At the r2SCAN with HSE06 band edges level, Al incorporated on the In sublattice in InF3 (indium fluoride) in R-3c (in the growth limit that most favours this defect) shows a formation energy for E_F in the middle of the band gap of 0.14 eV.